Calculated properties

## Au₄NbMg₃ (P4/mmm, No. 123), -1% (001) biaxial strain
PBEsol+DMFT results
γel: 7.968 mJ/(mol K²)

## La2NiP (Pnma)
PBEsol+DMFT results
γel: 6.356 mJ/(mol K²)

## Nb3CN2 (I4/mmm)
PBEsol+DMFT results
γel: 7.410 mJ/(mol K²)

## GaAlTi₃ (Cm, No. 8)
PBEsol+DMFT results
γel: 16.695 mJ/(mol K²)